First-principles data

compound, symmetry, case, theory, remark, result
C13H10I2N2O, C2/c, -, r2SCAN+rVV10, -, DOS effective mass md* of the conduction band 2.5 mₑ; CB effective density of states at 300 K 1e+20 cm⁻³; splitting between the lowest and second-lowest conduction bands 0.08 eV; hole eff. mass 3.5 mₑ; density of states effective mass of holes 9.9 mₑ; effective density of states for holes at T = 300 K 7.8e+20 cm⁻³
Ni15GeSi4, P4/mmm, -, r2SCAN, -, ρλ product along the least favorable axis 38.0 ×10⁻¹⁶ Ω m²; transport spin polarisation 0.0 %
Bi₃Sb₃S₂Te₇, "P1, No. 1", "two-dimensional (2D) nanosheet, N = 2 layers", r2SCAN+D4, -, mh* (harmonic average over directions) 0.758 mₑ
CrTaTi₄Si₄, "P3m1, No. 156", -, PET-OMat-S (machine-learned potential), without LO-TO splitting, ω_max(Γ) 427 cm^-1